{"compound": "C8H20Ga2O2", "space_group": "P-1, triclinic", "method": "r2SCAN+rVV10", "density of states effective mass for electrons [mₑ]": 0.77, "effective conduction band density of states (300 K) [per cm³]": 1.7e+19, "energy offset of the second conduction band from the first [eV]": 0.63, "hole effective mass [mₑ]": 7.8, "m*_DOS,h [mₑ]": 6.4, "VB effective density of states at 300 K [per cm³]": 4e+20}
{"compound": "ordered Mg0.5Zn0.5SiP2", "space_group": "I-4, tetragonal", "system": "temp. 300 K", "method": "DFT-r2SCAN", "frequency at 50% cumulative lattice thermal conductivity for 100 nm grains [1/cm]": 85, "frequency at 90% cumulative lattice thermal conductivity for 100 nm grains [1/cm]": 214}
{"compound": "SrH4N2", "space_group": "Fddd, orthorhombic", "system": "Lu_Sr, sublattice concentration 1/4", "method": "rVV10", "remark": "doubtful", "M_tot per cell [μB]": 0.001, "max. atomic spin moment m_s [μB]": 0.000}
{"compound": "Ba2OsO6", "space_group": "Fm-3m, cubic", "method": "DFT-HSE06", "calculated band-gap energy [eV]": 2.24}
{"compound": "PrTaO4", "space_group": "P21/c, monoclinic", "method": "DFT-r2SCAN", "effective mass of electrons [mₑ]": 1.30}
{"compound": "3R-AgAlO2", "method": "HSE06+BSE", "binding energy E_b of the lowest-energy direct exciton [eV]": 0.455, "energy of the first bright exciton [eV]": 3.859, "refractive index at 589 nm including excitonic effects": 2.477}
{"compound": "CrCoF6", "space_group": "R-3, rhombohedral", "method": "DFT-r2SCAN", "net magnetic moment μ [μB/atom]": 0.12}
{"compound": "Mg2ZnIn2", "space_group": "Amm2, orthorhombic", "method": "DFT-r2SCAN", "DOS at the Fermi level [per eV per atom]": 0.38}
{"compound": "Sc3GeSe2", "space_group": "Immm, orthorhombic", "method": "DFT-r2SCAN", "net magnetic moment μ [μB/atom]": 0.00}
{"compound": "Ba2ZnN2", "space_group": "I4/mmm, tetragonal", "system": "H_i, Δμ at the growth limit of lowest defect ΔH_f", "method": "r2SCAN with HSE06 band edges", "formation energy at the VBM for charge state 0 [eV]": 0.82, "formation energy at the VBM for charge state -1 [eV]": 2.13}
{"compound": "Sr2AgAu", "space_group": "P21/m, monoclinic", "method": "DFT-r2SCAN", "DOS at the Fermi level [per eV per atom]": 0.61}
{"compound": "CuRe on amorphous ZrO2", "method": "r2SCAN with HSE06 band edges", "remark": "a learned potential made the glass; doubtful", "hole Schottky barrier [eV]": 3.744}
{"compound": "interface between yttrium and InAlAs2(110)", "method": "DFT-r2SCAN", "interfacial energy per unit area (γ_int) [J m⁻²]": -2.82}
{"compound": "Ag3BS4", "space_group": "Pmn21, orthorhombic", "method": "DFT-r2SCAN", "ρλ product along the least favorable axis [×10⁻¹⁶ Ω m²]": 41.9}
{"compound": "KSr2NpCl8", "space_group": "Pmmm, orthorhombic", "method": "r2SCAN+rVV10", "local magnetic moment on Np [μB]": 3.74}
{"compound": "CdCrO4", "space_group": "C2/m", "method": "DFT-r2SCAN", "m_e* at 13° from [10−1] [mₑ]": 2.6, "electron effective mass along [010] [mₑ]": 3.5, "m_e* at 9° from [101] [mₑ]": 8.0}
{"compound": "Ca2CrRuO6", "space_group": "P21/c, monoclinic", "method": "DFT-r2SCAN", "Curie point T_c [K]": 397, "T_ord (mean field) [K]": 551, "asymptotic Curie temperature [K]": -570, "magnon bandwidth [meV]": 113}
{"compound": "InAl2P3", "space_group": "Cc, monoclinic", "system": "p-type transport", "method": "HSE06 + spin-orbit coupling", "thermopower S with 1e+18 carriers/cm³ at 300 K [uV/K]": 550, "thermopower S with 1e+19 carriers/cm³ at 300 K [uV/K]": 355, "thermopower S with 1e+20 carriers/cm³ at 300 K [uV/K]": 181, "thermopower S with 1e+21 carriers/cm³ at 300 K [uV/K]": 62}
{"compound": "CuAlSeS", "space_group": "I212121, orthorhombic", "method": "DFT-r2SCAN", "energy above the hull (EAH) [meV per atom]": 9, "cohesive energy of the solid [eV/atom]": 4.10, "crystallographic density D_x [g/cc]": 4.20}
{"compound": "ZrTiO4", "space_group": "Pmmm", "system": "+2.4% uniaxial strain along [010]", "method": "DFT-r2SCAN", "remark": "doubtful", "effective mass of electrons [mₑ]": 1.12}
{"compound": "EuI2", "space_group": "Pnma, orthorhombic", "system": "temp. 300 K", "method": "r2SCAN+rVV10", "median mean free path of heat-carrying phonons [nm]": 22, "median phonon group velocity (heat-carrying modes) [km s⁻¹]": 1.3, "median τ_ph (heat carriers) [ps]": 16}
{"compound": "Zr2Co3Al", "space_group": "P63/mmc", "method": "DFT-r2SCAN", "bulk modulus K [GPa]": 134}
{"compound": "ZnSnSi2O6", "space_group": "C2/c", "method": "DFT-r2SCAN", "11 component of the elastic stiffness tensor in Voigt notation [GPa]": 163, "12 component of the elastic stiffness tensor in Voigt notation [GPa]": 68.2, "13 component of the elastic stiffness tensor in Voigt notation [GPa]": 70.5, "22 component of the elastic stiffness tensor in Voigt notation [GPa]": 72.6, "23 component of the elastic stiffness tensor in Voigt notation [GPa]": 41.4, "33 component of the elastic stiffness tensor in Voigt notation [GPa]": 239}
{"compound": "Ag8Cu", "space_group": "R-3", "system": "(0001) surface, 20.8 Å film", "method": "HISS", "E_vac − E_F [eV]": 4.23}